[r²SCAN+U] ZnNiP₂O₇ (P-1, No. 2): C45 = 0.0 GPa, C46 = 5.9 GPa, C56 = -1.6 GPa